Computed values

Compound, Space group, System, Functional, Surface ionization energy (G0W0) [eV], Surface electron affinity χ at the G_0W_0 level [eV]
TlTiSbO6, P312, (0001) surface, "G₀W₀@r2SCAN, with the vacuum from r2SCAN", 8.52, 5.47